- orthorhombic Na2Rb2TeSe (Imma, orthorhombic): PBEsol (remark: doubtful) hole effective mass m_h* harmonically averaged over directions 1.989 m_0
- monoclinic MgCu2SnSeTe3 (Cm, monoclinic): mBJ hole effective mass m_h* harmonically averaged over directions 0.345 m_0
- C6H11AuCl2S3 (P212121): rVV10 hole effective mass m_h* harmonically averaged over directions 4.859 m_0
- monoclinic CdHgZn2Te4 (Pm, monoclinic), -2.4% biaxial strain in the (001) plane: GLLB-SC hole effective mass m_h* harmonically averaged over directions 0.174 m_0
- tetragonal Cs6KNaS4 (I-42m, tetragonal): BEEF-vdW hole effective mass m_h* harmonically averaged over directions 2.494 m_0, frequency of the highest optical mode at Γ in the computed cell 167.5 cm^-1
- tetragonal Ag2LiSbSe4 (I-42m, tetragonal): rMS-RPBEl (remark: doubtful: the gap is so narrow that the bands may be inverted) hole effective mass m_h* harmonically averaged over directions 0.205 m_0
- orthorhombic Sr3GeO (Pnma, orthorhombic), +0.75% biaxial strain in the (001) plane: PBEsol hole effective mass m_h* harmonically averaged over directions 0.142 m_0, energy relative to the unstrained structure 0.737 meV atom⁻¹, mean in-plane stress (negative in compression) 0.673 GPa
- tetragonal Sn2SeO5 (P-421c, tetragonal): LDA (remark: doubtful) hole effective mass m_h* harmonically averaged over directions 2.258 m_0
- monoclinic Ag2HgGeS3Se (Cm, monoclinic): r2SCAN (remark: doubtful) hole effective mass m_h* harmonically averaged over directions 0.278 m_0
- triclinic CF5NS2 (P-1, triclinic), -1% biaxial strain in the (100) plane: LDA (remark: doubtful) hole effective mass m_h* harmonically averaged over directions 6.411 m_0
- corundum-type In2O3 (R-3c), -1.5% uniaxial strain along [1-100]: HSE06 (remark: doubtful) hole effective mass m_h* harmonically averaged over directions 1.431 m_0
- MgCd2CuO4 (Cmmm): PBEsol (remark: doubtful: the gap is so narrow that the bands may be inverted) hole effective mass m_h* harmonically averaged over directions 1.318 m_0
- indium vanadate-III, +1% biaxial strain in the (001) plane: r2SCAN (remark: doubtful) hole effective mass m_h* harmonically averaged over directions 1.496 m_0
- tetragonal Rb2AgZrOF5 (I4mm, tetragonal): r2SCAN+D3(BJ)-ATM hole effective mass m_h* harmonically averaged over directions 1.645 m_0
- Ga2AlBN4 (P-42m): r2SCAN hole effective mass m_h* harmonically averaged over directions 0.603 m_0
- rhombohedral Cd3Mg4S6Se (R3m, rhombohedral): LDA hole effective mass m_h* harmonically averaged over directions 0.420 m_0
- monoclinic CsK2In2I5 (C2/m, monoclinic): N12 hole effective mass m_h* harmonically averaged over directions 1.827 m_0, energy of mixing ΔE_mix (reference states: Cs3In2I5 and K3In2I5, both in space group C2/m) 3.737 meV atom⁻¹
- triclinic Au3Cu3P2S8 (P1, triclinic): r2SCAN (remark: doubtful) hole effective mass m_h* harmonically averaged over directions 1.202 m_0
- triclinic CH7Ga3O (P-1, triclinic): HSE06+D3(BJ) (remark: doubtful) hole effective mass m_h* harmonically averaged over directions 0.851 m_0
- rock-salt BaO (Fm-3m): GLLB-SC hole effective mass m_h* harmonically averaged over directions 0.962 m_0
- rhombohedral YAuO2 (R-3m, rhombohedral): WC hole effective mass m_h* harmonically averaged over directions 0.535 m_0
- trigonal PbNi2F6 (P-31m, trigonal): PBEsol hole effective mass m_h* harmonically averaged over directions 2.301 m_0, largest atomic spin magnetic moment 1.660 Bohr magnetons
- monoclinic SnMnO4 (P21/c, monoclinic): PBEsol (remark: doubtful) hole effective mass m_h* harmonically averaged over directions 6.164 m_0
- Pb2ScBiO6 (R-3): PBEsol (remark: doubtful) hole effective mass m_h* harmonically averaged over directions 1.452 m_0
- trigonal SrAl2C2 (P-3m1, trigonal): PBEsol hole effective mass m_h* harmonically averaged over directions 0.448 m_0, Hill-averaged shear modulus G_H 104.7 GPa, aggregate Young's modulus Y (VRH) 243.9 GPa, single-crystal elastic constant C11 269.3 GPa, single-crystal elastic constant C12 51.39 GPa
- cubic indium(I) bromide (Pm-3m, cubic): MS0 hole effective mass m_h* harmonically averaged over directions 0.287 m_0
- BaTeWO6 (P3): MS0 (remark: doubtful) hole effective mass m_h* harmonically averaged over directions 4.058 m_0
- CsHgN3O6 (R3), -4.5% biaxial strain in the (0001) plane, other dimensions held: HSE06 (remark: doubtful) hole effective mass m_h* harmonically averaged over directions 1.182 m_0
- trigonal RbNaZn2Sb2 (P-3m1, trigonal): PBEsol hole effective mass m_h* harmonically averaged over directions 0.101 m_0, Hill-averaged shear modulus G_H 19.62 GPa, aggregate Young's modulus Y (VRH) 47.51 GPa, single-crystal elastic constant C11 94.74 GPa, single-crystal elastic constant C12 28.56 GPa
- hexagonal BaHSI (P63mc, hexagonal): MS0 (remark: doubtful) hole effective mass m_h* harmonically averaged over directions 4.513 m_0
- monoclinic CuSbS4 (C2/c, monoclinic): HSE06+D3(BJ) hole effective mass m_h* harmonically averaged over directions 1.046 m_0, Hill-averaged shear modulus G_H 10.52 GPa, aggregate Young's modulus Y (VRH) 27.19 GPa, frequency of the highest optical mode at Γ in the computed cell 439.2 cm^-1, Poisson's ratio (Voigt–Reuss–Hill average) 0.293
- monoclinic Pb2MgSnTe4 (P2/m, monoclinic): r2SCAN hole effective mass m_h* harmonically averaged over directions 0.066 m_0